First-principles data

When alpha-AuSe (C2/m) is calculated with r²SCAN+rVV10, the plasma frequency is 1.81 eV, the rms Fermi velocity is 5.39 ×10⁵ m/s, the resistivity times mean free path is 83.3 ×10⁻¹⁶ Ω m², the lowest plasma frequency is 0.19 eV, the highest plasma frequency is 2.24 eV and the resistivity times mean free path along best axis is 54.4 ×10⁻¹⁶ Ω m².